Simulation summary

rhombohedral Sc4Ru3Ga intermetallic (space group R-3m) | DFT (PBEsol) | conventional cell volume (hexagonal axes) 392.2 Å³ | number of atoms in the cell 24
tetragonal magnesium nickel arsenide (MgNi5As4) (space group I41md) | r2SCAN+rVV10 | conventional cell volume (Z = 8) 1122 Å³